Within r²SCAN with spin–orbit coupling, conduction electrons in Rb₂UO₂Cl₄·2H₂O (P-1) (remark: The electrons are so heavy that they may hop rather than move in bands, which the calculation assumes) is found to have a peak τ-scaled power factor σS²/τ at room temperature of 0.20 ×10¹⁰ W/(m K² s), a peak τ-scaled power factor σS²/τ at 600 K of 0.11 ×10¹⁰ W/(m K² s) and a peak τ-scaled power factor σS²/τ at 900 K of 0.080 ×10¹⁰ W/(m K² s). P-type conduction in Y₂Mo₃O₁₂ (Pba2) was studied in r²SCAN with spin–orbit coupling (remark: The holes are so heavy that they may hop rather than move in bands, which the calculation assumes), where its peak τ-scaled power factor σS²/τ at room temperature equals 1.7 ×10¹⁰ W/(m K² s), its peak τ-scaled power factor σS²/τ at 600 K equals 2.5 ×10¹⁰ W/(m K² s) and its peak τ-scaled power factor σS²/τ at 900 K equals 2.8 ×10¹⁰ W/(m K² s).